hexagonal Al<sub>3</sub>ZrHfC<sub>4</sub> in P-6m2, hexagonal by PET-OMat-S (machine-learned potential) → cell volume (Z = 2) 215.6 Å³
tetragonal Fe<sub>3</sub>Zr<sub>8</sub>Ge in P422, tetragonal by r2SCAN meta-GGA → cell volume 232.9 Å³, number of atoms in the cell 12
orthorhombic PdY<sub>4</sub>Se<sub>3</sub> in Cmmm, orthorhombic by r2SCAN meta-GGA → unit cell volume 388.0 Å³, number of atoms in the cell 16
orthorhombic InBa<sub>3</sub>Na in Cmcm, orthorhombic by r²SCAN+rVV10 → unit cell volume (20 atoms) 918.6 Å³
Na3NpO4 in Fmmm by GGA-PBE → cell volume 874.9 Å³, number of formula units Z 8
gamma-caesium tin bromide by rev-vdW-DF2 → unit cell volume 746.7 Å³, number of atoms in the cell 20
CrZr2V2O12 in Pbcn by r2SCAN meta-GGA → cell volume V 1167 Å³, number of formula units Z 4
monoclinic Cu<sub>2</sub>RbCs<sub>3</sub>As<sub>2</sub> in Pm, monoclinic by r²SCAN+rVV10 → cell volume 263.0 Å³, number of formula units Z 1
SnBiSe3 in R-3 by rev-vdW-DF2 → conventional cell volume (hexagonal axes, Z = 6) 905.8 Å³, volume per atom 30.19 Å³
Sr2Rh4InSb3 in P-4m2 by r2SCAN meta-GGA → unit cell volume (10 atoms) 220.1 Å³
trigonal MgBa<sub>2</sub>S<sub>3</sub> in P-3m1, trigonal by GGA-PBEsol → unit cell volume 158.5 Å³, number of formula units Z 1
GdGaWO6 in P321 by r²SCAN+U → cell volume (27 atoms) 325.9 Å³
Na2InSbIBr5 in #1 by r2SCAN meta-GGA → volume of the unit cell 346.9 Å³, number of atoms in the cell 10, volume per atom 34.69 Å³
monoclinic Co<sub>2</sub>Na<sub>3</sub>O<sub>4</sub> in C2/c, monoclinic by r2SCAN meta-GGA → volume of the unit cell 436.0 Å³, number of atoms in the cell 36, volume per atom 12.11 Å³
TlIn(BO3)2 in R32 by r2SCAN meta-GGA → cell volume V (hexagonal axes, 60 atoms) 660.0 Å³
cubic HgLi<sub>3</sub>N in Pm-3m, cubic by r2SCAN meta-GGA → cell volume V 66.15 Å³, number of atoms in the cell 5, volume per atom 13.23 Å³
monoclinic VCa<sub>15</sub>Sr<sub>8</sub>Sb<sub>16</sub> in Cm, monoclinic by HSEsol → cell volume 2797 Å³, number of atoms in the cell 80
cubic MgS (magnesium monosulfide) in F-43m, cubic by PET-OMat-S (machine-learned potential) → unit cell volume 184.8 Å³, number of atoms in the cell 8
cubic Hf<sub>3</sub>MgN in Pm-3m, cubic by WC → conventional cell volume (Z = 1) 87.22 Å³, volume per atom 17.44 Å³
wurtzite magnesium selenide by r2SCAN meta-GGA → conventional cell volume 104.7 Å³, number of atoms in the cell 4
tetragonal Cr<sub>8</sub>Ga<sub>3</sub>CuSe<sub>16</sub> in P-4m2, tetragonal by r2SCAN meta-GGA → volume of the conventional unit cell (Z = 1) 591.1 Å³
tetragonal Al<sub>3</sub>Ni<sub>2</sub> in I4/mmm, tetragonal by MEAM (force field) (remark: doubtful: it relaxed to a cell whose proportions differ from the given one's by over 8%) → volume of the unit cell 127.9 Å³, number of atoms in the cell 10
cubic Laves phase Pd<sub>2</sub>Sr in Fd-3m, cubic by revPBE → cell volume V (24 atoms) 514.1 Å³
monoclinic Sr<sub>2</sub>Sb<sub>2</sub>O<sub>7</sub> (strontium pyroantimonate) in C2/m, monoclinic by r2SCAN meta-GGA → cell volume 396.6 Å³, number of formula units Z 2, volume per atom 18.03 Å³